Task: estimate the r2SCAN+rVV10 result for Ba2ScPaS6 (P21/c).
Answer: EFG tensor eigenvalue Vzz for Ba -4.08 ×10²¹ V/m², asymmetry parameter η of the Ba EFG tensor 0.84, size of the Ba NMR quadrupolar coupling CQ 23.3 MHz, position of the highest-frequency peak in the barium NQR spectrum 13.0 MHz, EFG tensor eigenvalue Vzz for Sc 0.36 ×10²¹ V/m² and asymmetry parameter η of the Sc EFG tensor 0.16

Q: What does r2SCAN+U+rVV10 give for monoclinic FeIBr5 (#15)?
A: The EFG tensor eigenvalue Vzz for Fe is 7.11 ×10²¹ V/m², the asymmetry parameter η of the Fe EFG tensor is 0.52, the EFG tensor eigenvalue Vzz for I is -122 ×10²¹ V/m², the asymmetry parameter η of the I EFG tensor is 0.88, the size of the I NMR quadrupolar coupling CQ is 2037 MHz and the position of the highest-frequency peak in the iodine NQR spectrum is 550 MHz.

Q: What does r2SCAN give for tetragonal ThRh4B4 (#137)?
A: The EFG tensor eigenvalue Vzz for B is -0.41 ×10²¹ V/m², the asymmetry parameter η of the B EFG tensor is 0.24, the size of the B NMR quadrupolar coupling CQ is 0.403 MHz and the position of the highest-frequency peak in the boron NQR spectrum is 0.203 MHz.

Task: estimate the r2SCAN+rVV10 result for monoclinic C11H18INO6 (#4).
Answer: EFG tensor eigenvalue Vzz for N -7.62 ×10²¹ V/m², asymmetry parameter η of the N EFG tensor 0.32, size of the N NMR quadrupolar coupling CQ 3.77 MHz, position of the highest-frequency peak in the nitrogen NQR spectrum 3.13 MHz, EFG tensor eigenvalue Vzz for I 105 ×10²¹ V/m² and asymmetry parameter η of the I EFG tensor 0.06